First-principles data

compound  symmetry  functional  electron λ_mfp(300 K) [nm]
Pt₄PaTh  I4mm  phonons alone in PBEsol, at 300 K  31.7
LuCo2Si2  I4/mmm  phonons alone in PBEsol, at 300 K  10.9